## CeOCl (space group P4/nmm)
r2SCAN+U results
remark: the magnetic order is undecided
magnetic moment per formula unit: 1.00 μB

## eta-Ti3NiAl2O
r²SCAN results
magnetic moment per formula unit: 0.00 μB

## cubic Ca4InPb3 (space group Im-3m, No. 229)
r²SCAN results
magnetic moment per formula unit: 0.00 μB

## tetragonal Sc4NbV3Si4 (space group I-42m, No. 121)
PBEsol+SOC results
remark: doubtful: the run may have ended in a false, metastable or unconverged electronic or spin state
magnetic moment per formula unit: 0.24 μB

## tetragonal MgGa2S4 (space group I-4, No. 82)
r2SCAN+rVV10 results
magnetic moment per formula unit: 0.00 μB

## orthorhombic Fe2AgCo (space group Cmmm, No. 65)
PBEsol results
remark: another spin order may be lower
magnetic moment per formula unit: 6.99 μB

## B2 CoFe (space group Pm-3m)
AM05 results
magnetic moment per formula unit: 4.50 μB

## NaMo3N4 (space group P-3m1)
r²SCAN results
magnetic moment per formula unit: 0.00 μB

## orthorhombic VCr2Re9B4 (space group Amm2, No. 38)
PBE results
magnetic moment per formula unit: 0.00 μB

## orthorhombic Lu2NpSc2Pt5 (space group Cmcm, No. 63)
r²SCAN results
magnetic moment per formula unit: 0.00 μB

## hexagonal Lu5Pb3 (space group P63/mcm, No. 193)
r²SCAN results
magnetic moment per formula unit: 0.00 μB

## cubic Fe2CrGa (space group F-43m, No. 216)
r²SCAN results
magnetic moment per formula unit: 1.93 μB

## FeMoO4Cl (space group P4/nmm)
rev-vdW-DF2+U results
magnetic moment per formula unit: 0.00 μB

## Heusler Co2FeSi
PBE results
magnetic moment per formula unit: 5.33 μB

## orthorhombic Co5PtPdNi3 (space group Amm2, No. 38)
PBEsol results
remark: another spin order may be lower
magnetic moment per formula unit: 11.44 μB

## 1T-NbSe2
r2SCAN+rVV10 results
magnetic moment per formula unit: 0.00 μB

## schafarzikite-type MgSb2O4
r²SCAN results
magnetic moment per formula unit: 0.00 μB

## MoReSi3 (space group I4mm)
r²SCAN results
magnetic moment per formula unit: 0.00 μB

## cubic AgCr4MnSe8 (space group F-43m, No. 216)
sX-LDA results
magnetic moment per formula unit: 16.00 μB

## tetragonal VRhAs (space group P4/nmm, No. 129)
r²SCAN results
magnetic moment per formula unit: 0.00 μB

## Cu6TiNbSe8 (space group P-42m)
r²SCAN results
magnetic moment per formula unit: 0.43 μB

## orthorhombic K2AuSb (space group Cmcm, No. 63)
HSE06 results
magnetic moment per formula unit: 0.00 μB

## full-Heusler Fe2VGa
r²SCAN results
magnetic moment per formula unit: 0.00 μB

## triclinic Fe2P2N3Br3 (space group P1, No. 1)
MS0 results
magnetic moment per formula unit: 0.00 μB

## tetragonal Mg5Pt6Tl (space group P4/nmm, No. 129)
r²SCAN results
magnetic moment per formula unit: 0.00 μB

## cubic CsRb2MnH6 (space group Fm-3m, No. 225)
r²SCAN results
magnetic moment per formula unit: 2.0 μB

## Rb2SrTa2O7 (space group I4/mmm)
r²SCAN results
magnetic moment per formula unit: 0.00 μB

## monoclinic LaGdCu2O4 (space group C2/m, No. 12)
PBE results
remark: another spin order may be lower
magnetic moment per formula unit: 7.00 μB

## rhombohedral Ag5Hg2 (space group R-3m, No. 166)
optB86b-vdW results
magnetic moment per formula unit: 0.00 μB

## trigonal BaRhPuO6 (space group P-31c, No. 163)
r²SCAN results
magnetic moment per formula unit: 0.00 μB

## rhombohedral ScGaO3 (space group R-3, No. 148)
r²SCAN results
magnetic moment per formula unit: 0.00 μB

## cubic perovskite BaRuO3 (space group Pm-3m)
r²SCAN results
magnetic moment per formula unit: 2.24 μB